Calculated properties

r²SCAN predicts that orthorhombic Pt-Sn compound PtSn<sub>4</sub> [Ccce] (at 300 K) has an ω at 50% κ<sub>ph</sub> accumulation of 30 cm-1 and an ω at 90% κ<sub>ph</sub> accumulation of 96 cm-1.
r²SCAN gives α-NbO<sub>5</sub>P (at 600 K) an ω at 50% κ<sub>ph</sub> accumulation of 104 cm-1 and an ω at 90% κ<sub>ph</sub> accumulation of 791 cm-1.
r²SCAN+rVV10 predicts that BaAg2SnSe4 [I222] (at 300 K) has an ω at 50% κ<sub>ph</sub> accumulation of 23 cm-1 and an ω at 90% κ<sub>ph</sub> accumulation of 82 cm-1.
r²SCAN gives cubic Ta-Mn-Co-Ga compound TaMnCoGa [F-43m] (at 600 K) an ω at 50% κ<sub>ph</sub> accumulation of 93 cm-1 and an ω at 90% κ<sub>ph</sub> accumulation of 200 cm-1.
r²SCAN predicts that orthorhombic Sr<sub>3</sub>LiAs<sub>2</sub>H [Pnma] (at 300 K) has an ω at 50% κ<sub>ph</sub> accumulation of 54 cm-1 and an ω at 90% κ<sub>ph</sub> accumulation of 111 cm-1.
r²SCAN gives La2Zn2SbAsO2 [P4mm] (at 300 K) an ω at 50% κ<sub>ph</sub> accumulation of 51 cm-1 and an ω at 90% κ<sub>ph</sub> accumulation of 314 cm-1.
r²SCAN+rVV10 gives tetragonal GaInCuAgTe<sub>4</sub> [I-4] (at 300 K) an ω at 50% κ<sub>ph</sub> accumulation of 23 cm-1 and an ω at 90% κ<sub>ph</sub> accumulation of 61 cm-1.
r²SCAN+U predicts that monoclinic SrMo<sub>3</sub>O<sub>14</sub>P<sub>2</sub> [P2<sub>1</sub>/m] (at 300 K) has an ω at 50% κ<sub>ph</sub> accumulation of 49 cm-1 and an ω at 90% κ<sub>ph</sub> accumulation of 224 cm-1.
r²SCAN predicts that tetragonal barium beryllium nitride BaBe<sub>2</sub>N<sub>2</sub> [I4/mcm] (at 300 K) has an ω at 50% κ<sub>ph</sub> accumulation of 269 cm-1 and an ω at 90% κ<sub>ph</sub> accumulation of 540 cm-1.
r²SCAN predicts that monoclinic lanthanum indium gallium oxide La<sub>2</sub>InGaO<sub>6</sub> [P2<sub>1</sub>/c] (at 300 K) has an ω at 50% κ<sub>ph</sub> accumulation of 56 cm-1 and an ω at 90% κ<sub>ph</sub> accumulation of 183 cm-1.
r²SCAN gives monoclinic OsSbS [P2<sub>1</sub>/c] (at 600 K) an ω at 50% κ<sub>ph</sub> accumulation of 74 cm-1 and an ω at 90% κ<sub>ph</sub> accumulation of 136 cm-1.
r²SCAN+U predicts that monoclinic BaMn<sub>3</sub>P<sub>4</sub>O<sub>14</sub> [P2<sub>1</sub>/c] (at 300 K) has an ω at 50% κ<sub>ph</sub> accumulation of 51 cm-1 and an ω at 90% κ<sub>ph</sub> accumulation of 159 cm-1.